According to r2SCAN, Sc₅Pt₆Sn (Immm) has an ε1 at 633 nm of -6.8 and an imaginary permittivity ε″ at 633 nm of 10.
At the r2SCAN level, TbPtGe (Pnma) shows an ε1 at 633 nm of 2.7 and an imaginary permittivity ε″ at 633 nm of 15.